DFT results

Task: estimate the DFT (PBEsol) result for KAgCl2 (R-3m).
Answer: lowest q = 0 optical phonon frequency ν_opt (minus sign if imaginary) 67.75 1/cm

Q: What does r²SCAN+rVV10 and r²SCAN give for SnAg₂Se₂S (Cmc2₁) (remark: signs depend on the cell's orientation)?
A: The piezoelectric coefficient e15 is -0.17 C/m², the piezoelectric coefficient e24 is -0.10 C/m², the piezoelectric coefficient e31 is -0.25 C/m², the piezoelectric coefficient e32 is -0.27 C/m² and the piezoelectric coefficient e33 is 0.15 C/m².

Q: What does r²SCAN + SOC give for valence-band holes in C₂H₆KN₄O₄P (Fdd2) (remark: The holes are so heavy that they may hop rather than move in bands, which the calculation assumes)?
A: The thermoelectric power (TEP) at 300 K with doping of 1e+18 per cubic centimetre is 785 μV K⁻¹, the thermoelectric power (TEP) at 300 K with doping of 1e+19 per cubic centimetre is 587 μV K⁻¹, the thermoelectric power (TEP) at 300 K with doping of 1e+20 per cubic centimetre is 388 μV K⁻¹ and the thermoelectric power (TEP) at 300 K with doping of 1e+21 per cubic centimetre is 189 μV K⁻¹.

Q: What does DFT (r2SCAN) give for RbZn₂HP₂O₈ (P-1)?
A: The distance to the convex hull is 0.0 meV atom⁻¹, the E_coh per atom is 4.68 eV per atom and the theoretical density is 3.25 g/cm³.
When it is measured, the density is 3.253 g/cm³ (single crystal, 293 K, X-ray density, single-crystal X-ray diffraction).

Q: What does r²SCAN+rVV10 give for P-6m2 WN(0001) on Fm-3m Rb2Te(111) (remark: this method failed a lab check: work of separation)?
A: The work of separation is 0.703 J m-2.

Q: What does r²SCAN+rVV10 give for Zn₂TlKCl₈ (C2/m)?
A: The zz component of the K electric-field-gradient tensor in its principal axis system is -1.70 ×10²¹ V/m², the asymmetry parameter of the electric field gradient at K is 0.20, the absolute value of eQV_zz/h at the potassium nucleus is 2.48 MHz, the highest ν_NQR(K) is 1.25 MHz, the zz component of the Tl electric-field-gradient tensor in its principal axis system is -5.05 ×10²¹ V/m² and the asymmetry parameter of the electric field gradient at Tl is 0.47.

Task: estimate the r²SCAN+D3(BJ) result for NbSnS2Se2 (P-6m2) (at 1 GPa).
Answer: lowest q = 0 optical phonon frequency ν_opt (minus sign if imaginary) 16.27 1/cm

Q: What does DFT (r2SCAN) give for the cobalt antimony sulfide (110) surface (P2₁3) (terminated by CoSbS over Co)?
A: The electron work function is 5.1 eV.

Q: What does DFT (r2SCAN) give for SrCu₂Te₂O₆Cl₂ (P2₁)?
A: The r.m.s. amplitude of vibration of tellurium parallel to the a axis at 298 K is 0.087 angstrom, the Te rms displacement from equilibrium along b, ⟨u_b²⟩^(1/2), at 298 K is 0.089 angstrom, the rms thermal displacement of Te atoms parallel to c at 298 K is 0.087 angstrom, the r.m.s. amplitude of vibration of chlorine parallel to the a axis at 298 K is 0.136 angstrom, the Cl rms displacement from equilibrium along b, ⟨u_b²⟩^(1/2), at 298 K is 0.122 angstrom and the rms thermal displacement of Cl atoms parallel to c at 298 K is 0.130 angstrom.

Task: estimate the r²SCAN and HSE06 result for SnGeMoO₆ (P4₂nm).
Answer: C11 301 GPa, C12 199 GPa, C13 166 GPa, C33 473 GPa, C44 91.4 GPa and C66 220 GPa

Q: What does r²SCAN+rVV10 give for a neutral C interstitial (Cᵢ) in Al₂RuMo₅ (P-4m2) (relative to the pure elements, supercell of 32 atoms) (remark: doubtful: a label or description may not fit the structure that was computed)?
A: The E_form is 2.8 eV.

Q: What does r²SCAN+rVV10 give for cadmium sulfide (R3m)?
A: The ab-plane hole mass is 1.0 m0 and the m_h* along c is 1.3 m0.
When CdS (wurtzite, P63mc) is measured, the hole mass is 0.7 m_e (in the basal plane, A valence band) and the hole mass is 0.81 m_e (along c, B valence band).

Q: What does DFT (r2SCAN) give for SrZnAs (C2/m) (on the lattice of SrZnP)?
A: The lowest q = 0 optical phonon frequency ν_opt (minus sign if imaginary) is 97.13 1/cm.

Task: estimate the DFT (r2SCAN) result for the SnIrLa (10-10) surface (P-62m) (19.3-Å-thick slab).
Answer: surface energy per unit area 1.1 J m-2

Task: estimate the MACE-MPA-0 (machine-learned potential) result for TiNb5W2Al4 (I4mm) (remark: doubtful: the cells may differ in a second way, such as a distortion that only some of them made, so their differences needn't come from the stated change).
Answer: lowest q = 0 optical phonon frequency ν_opt (minus sign if imaginary) -96.27 1/cm

Q: What does r²SCAN+rVV10 give for GaRhTi (P6₃/mmc)?
A: The heat of formation is -0.8 eV per atom.

Task: estimate the DFT (r2SCAN) result for Lu₆As₃Sb₂Bi (C2/m).
Answer: mean atomic volume 26 A^3/atom

Task: estimate the r²SCAN+DMFT at 600 K with a fixed double counting result for AlNi₇As₂ (I4/mmm).
Answer: minimum of the magnetic-ion character at the VBM and at the CBM (DMFT, 0 if gapless or if the gap is set by a wide band) 0.00 %

Task: estimate the r²SCAN+U result for TbCu3Fe4O12 (Im-3).
Answer: zz component of the Tb electric-field-gradient tensor in its principal axis system 0.00 ×10²¹ V/m², zz component of the Cu electric-field-gradient tensor in its principal axis system -13.0 ×10²¹ V/m², asymmetry parameter of the electric field gradient at Cu 0.31, absolute value of eQV_zz/h at the copper nucleus 69.0 MHz, highest ν_NQR(Cu) 35.0 MHz and zz component of the Fe electric-field-gradient tensor in its principal axis system -0.95 ×10²¹ V/m²

Q: What does DFT (r2SCAN) give for RhCuW₂ (Pmm2)?
A: The theoretical density is 15.60 g/cm³, the average nearest-neighbor distance ⟨d_NN⟩ is 2.676 angstrom, the a-axis length is 2.705 angstrom, the b is 4.378 angstrom, the c is 4.801 angstrom and the mean Cu-site bond distance (CN = 12) is 2.711 angstrom.

Task: estimate the r²SCAN+rVV10 shifted to the HSE06 gap result for CrH₂C₄PO₄ (Cmce).
Answer: RI at 589 nm (along a) 2.21, b-axis refractive index at 589 nm 2.01 and n (E ∥ c, λ = 589 nm) 2.15

Q: What does r²SCAN+U+rVV10 give for NH₄FeBr₃ (P1)?
A: The maximum integrated spin magnetization within an atomic sphere is 3.61 μB.

Q: What does hybrid DFT (HSE06) give for the MnCa₅O₆ (101) surface (C2/m) (terminated by MnCa5O6 over MnCa5O6, from the bulk band edges)?
A: The conduction band minimum below the vacuum level is -0.3 eV.

Task: estimate the DFT (r2SCAN) result for Nb₃AsTe₃ (P6₃/m).
Answer: F_vib(50 K) 29 meV atom⁻¹, F_vib(100 K) 25 meV atom⁻¹, F_vib(200 K) 5 meV atom⁻¹, F_vib(298 K) -26 meV atom⁻¹, F_vib(600 K) -164 meV atom⁻¹ and F_vib(1000 K) -407 meV atom⁻¹

Q: What does DFT (r2SCAN) give for LaPd9In2 (P4/mmm)?
A: The L* is 81, the a* coordinate in CIELAB color space is -7, the CIE 1976 b* coordinate is 4 and the C* is 8.

Q: What does r²SCAN+rVV10 give for potassium tetrachloroiodate (I4/mcm)?
A: The ab-plane hole mass is 33 m0 and the m_h* along c is 19 m0.

Q: What does HISS give for the ZnCdS₂ (110) surface (Pna2₁) (10.3-Å-thick slab) (remark: doubtful: it includes the strain energy of another functional's geometry)?
A: The surface energy per unit area is 0.7 J m-2.

Q: What does r²SCAN + SOC give for valence-band holes in AuN₂Te (P-1) (remark: The undoped crystal's own electrons and holes change the coefficient by 10 μV/K or more up to 10¹⁸ per cm³ at 600 K and up to 10¹⁹ at 900 K, and the second set's often at heavier doping and lower temperature too. Those values hang on the gap, and on giving electrons and holes the same relaxation time. r2SCAN usually makes a gap too narrow. HSE06 gives these bands a gap of 1.13 eV)?
A: The thermoelectric power (TEP) at 300 K with doping of 1e+18 per cubic centimetre is 534 μV K⁻¹, the thermoelectric power (TEP) at 300 K with doping of 1e+19 per cubic centimetre is 336 μV K⁻¹, the thermoelectric power (TEP) at 300 K with doping of 1e+20 per cubic centimetre is 142 μV K⁻¹ and the thermoelectric power (TEP) at 300 K with doping of 1e+21 per cubic centimetre is 26 μV K⁻¹.

Q: What does hybrid DFT (HSE06) give for perovskite calcium iridate?
A: The largest principal hole effective mass is 2.0 m0, the valence band DOS mass is 4.3 m0 and the effective density of states for holes at T = 300 K is 2.2e+20 cm⁻³.

Q: What does hybrid DFT (HSE06) give for Cs2LaAgI6 (P-3m1)?
A: The CBM effective mass is 0.63 m0.

Task: estimate the DFT (PBEsol) result for AlIn₂Sc₂N₅ (R3m) (pressure: 20 GPa).
Answer: CBM effective mass 0.60 m0

Q: What does DFT (r2SCAN) give for the Sn₂Ag₂Sr (103) surface (I4/mmm) (terminated by Ag over Sn)?
A: The isotropic surface stress f (tensile positive) is -0.3 N/m.